formula & space group & system & theory & remark & result \\
\hline
monoclinic Ac₄La₂O₁₈ScY₅ & P2₁/c, monoclinic & - & DFT-r2SCAN & - & formation energy -3.75 eV per atom \\
AlSi₂Zr₂ & - & thin (100)-oriented layer, ~8 Å thick, indexed on the ordered crystal's axes, outermost Al replaced by In & DFT-r2SCAN & - & work function 4.23 eV \\
orthorhombic FO₃ScTe & Pnna, orthorhombic & N-for-O substitution, 8e (0.05, 0.16, 0.35), under optimal growth conditions for forming this defect & r²SCAN with HSE06 band edges & - & formation energy with Fermi level at valence band top (charge +1) 2.84 eV; formation energy with Fermi level at valence band top (charge 0) 3.80 eV; formation energy with Fermi level at valence band top (charge -1) 5.49 eV \\
rhombohedral La₆O₁₂W & R3̄, rhombohedral & for T = 600 K & DFT-r2SCAN & - & lattice thermal conductivity within one 100 nm grain (a) 1.7 W/(m K); lattice thermal conductivity within one 100 nm grain (b) 1.7 W/(m K); lattice thermal conductivity within one 100 nm grain (c) 1.8 W/(m K) \\
triclinic FMgMn₅O₉ & P1, triclinic & - & r²SCAN+U & - & elastic constant (C11) 275 GPa; elastic constant (C12) 31.7 GPa; elastic constant (C13) 57.2 GPa; elastic constant (C22) 94.8 GPa; elastic constant (C23) 31.6 GPa; elastic constant (C33) 184 GPa \\
La2Al2Se3S & Pm & - & DFT-PBEsol & doubtful & static dielectric constant 32.7 \\
rhombohedral I₆Li₂Zr & R3̄, rhombohedral & - & r²SCAN+rVV10 & - & energy above hull 0.0 meV/atom; cohesive energy 3.21 eV/atom; density 4.71 g/cm³; formation energy with spin-orbit coupling -1.202 eV/atom \\
AcPdScSe3 & P21/m & - & DFT-r2SCAN & - & nearest neighbours (Pd–Se) 2.52 Å; nearest neighbours (Sc–Se) 2.65 Å; nearest neighbours (Ac–Se) 3.11 Å \\
orthorhombic Fe₄Zn & Fmmm, orthorhombic & - & DFT-r2SCAN & - & bulk modulus 152 GPa \\
monoclinic Al₂InSb₃ & Cc, monoclinic & - & r²SCAN+rVV10 & - & rms displacement along one axis at 298 K (In) 0.118 Å; rms displacement along one axis at 298 K (Al) 0.110 Å; rms displacement along one axis at 298 K (Sb) 0.105 Å \\
CsLiCaCl4 & P21/m & - & DFT-HSE06 & - & computed band gap 6.51 eV \\
trigonal Co₂IrTi₃ & P3̄m1, trigonal & - & DFT-r2SCAN & without LO-TO splitting & highest zone-center phonon frequency 286 cm⁻¹ \\